VPd₂ contact to GaSb(110)
functional: r2SCAN with HSE06 band edges
remark: this method failed its lab check
Schottky barrier height for electrons: 0.40 eV
Schottky barrier height for holes: 0.14 eV

Ir(111) on SnO(001) (litharge type)
functional: r2SCAN+rVV10 with HSE06 band edges
Schottky barrier height for electrons: -0.05 eV

InSe(0001) (P6₃/mmc) with a Co₂MnSi(111) overlayer
functional: r2SCAN+rVV10 with HSE06 band edges
remark: this method failed a lab check: a barrier's change between two metals on one substrate
Schottky barrier height for electrons: 0.77 eV
Schottky barrier height for holes: 0.35 eV

Te₄O₉(0001) with a cubic NbN(100) overlayer
functional: r2SCAN+rVV10 with HSE06 band edges
remark: this method failed a lab check: a barrier's change between two metals on one substrate
Schottky barrier height for electrons: 0.544 eV
Schottky barrier height for holes: 3.08 eV

a-Pr₀.₇Al₀.₃O₁.₅ on top of 4H-SiC
functional: r2SCAN with hybrid band edges
remark: a learned potential made the glass; this method failed a lab check: barrier for electrons; 4f levels left out
conduction band offset (Pr₀.₇Al₀.₃O₁.₅ relative to 4H-SiC): 0.339 eV

Mo(110) on TiO2(001) (brookite structure)
functional: r2SCAN+rVV10 with HSE06 band edges
Schottky barrier height for electrons: 0.38 eV

ZnSe(100) with a Gd₂BiO₂(001) overlayer, coincidence cell 2
functional: r2SCAN+rVV10 with HSE06 band edges
remark: this method failed a lab check: a barrier's change between two metals on one substrate; 4f levels left out
Schottky barrier height for electrons: 1.17 eV
Schottky barrier height for holes: 1.17 eV

Bi(0001) on Li2SiO3(100) (lithium metasilicate structure)
functional: r2SCAN+rVV10 with HSE06 band edges
Schottky barrier height for electrons: 4.07 eV

Pm-3m LuPd(110) on Fm-3m NaCl(110)
functional: r2SCAN+rVV10 with HSE06 band edges
remark: this method failed a lab check: a barrier's change between two metals on one substrate
Schottky barrier height for electrons: 1.10 eV
Schottky barrier height for holes: 5.59 eV

ScPd contact to GaN(000-1)
functional: r2SCAN with HSE06 band edges
remark: this method failed its lab check
Schottky barrier height for electrons: 0.96 eV
Schottky barrier height for holes: 2.19 eV

ScAl₃C₃(0001) with a Zr₂InN(0001) overlayer
functional: r2SCAN+rVV10 with HSE06 band edges
remark: this method failed a lab check: a barrier's change between two metals on one substrate
Schottky barrier height for electrons: 0.614 eV
Schottky barrier height for holes: 0.116 eV

Rh(111) on BaO-terminated BaSnO₃(001) (cubic perovskite type)
functional: r2SCAN+rVV10 with HSE06 band edges
Schottky barrier height for electrons: 0.19 eV

Ni₃Ge contact to 3C-SiC(100)
functional: r2SCAN with HSE06 band edges
remark: this method failed its lab check
Schottky barrier height for electrons: 0.70 eV
Schottky barrier height for holes: 1.52 eV

a-Hf₀.₇Al₀.₃O₁.₃₅N₀.₃₄ on top of InP
functional: r2SCAN with hybrid band edges
remark: a learned potential made the glass; this method failed its lab check
conduction band offset (Hf₀.₇Al₀.₃O₁.₃₅N₀.₃₄ relative to InP): 2.353 eV
valence band offset (hole barrier): 1.218 eV

CuAu(101) on HfO₂(110) (polar orthorhombic hafnia structure)
functional: r2SCAN+rVV10 with HSE06 band edges
Schottky barrier height for electrons: 3.09 eV

MgSiN₂(010) with a Rh(110) overlayer
functional: r2SCAN+rVV10 with HSE06 band edges
remark: this method failed a lab check: a barrier's change between two metals on one substrate
Schottky barrier height for electrons: 3.23 eV
Schottky barrier height for holes: 2.35 eV